Calculations on cubic YbHg (110) (Pm-3m) (15.6 Å thin film) with HSE yield a work function of 3.24 eV.
With r²SCAN, we obtain for tetragonal Mn$_{3}$Ge$_{5}$ (001) (P-4n2) (top layer MnGe$_{2}$, then Mn) a work function of 4.24 eV.
Calculations on the (001) surface of Hf2NbIn (P4/mmm) (ending in In over Hf) with r²SCAN yield a work function of 4.12 eV.
With r²SCAN, we obtain for triclinic Ba$_{9}$Nb$_{10}$O$_{30}$ (100) (P-1) (top layer a half-occupied layer of O, then Ba$_{2}$Nb$_{2}$O$_{2}$, 4 O, Ba$_{2}$Nb$_{2}$O$_{2}$, 4 O and BaNb$_{2}$O$_{2}$) a work function of 2.59 eV.